Simulation summary

Q: What does PBEsol give for ordered Cd₀.₅Hg₀.₅Te in P4̄m2, tetragonal?
A: The K_0 is 42 GPa.

Q: What does PBE give for TaFeAs in Pnma, orthorhombic?
A: The K_0 is 229 GPa.